Calculated properties

- double perovskite Ba2YSbO6, Si replacing Sb: r²SCAN with HSE06 band edges (remark: further charges may be stable) unpaired-spin count for q = 0 1, unpaired-spin count for q = -1 0.00